Q: What does r2SCAN give for La3InC [Pm-3m]?
A: The incompressibility is 59 GPa.

Task: estimate the r2SCAN result for SnCr4CuSe8 [F-43m].
Answer: formation energy -0.70 eV/atom

Task: estimate the r2SCAN+SOC result for conduction electrons in BeHgSe2 [I-42d].
Answer: thermopower S with 1e+18 carriers/cm³ at 900 K -406 μV K⁻¹, thermopower S with 1e+19 carriers/cm³ at 900 K -219 μV K⁻¹ and thermopower S with 1e+20 carriers/cm³ at 900 K -93 μV K⁻¹

Task: estimate the r2SCAN result for Ni3Pt4 [R3].
Answer: magnetic moment per atom 0.60 Bohr magnetons per atom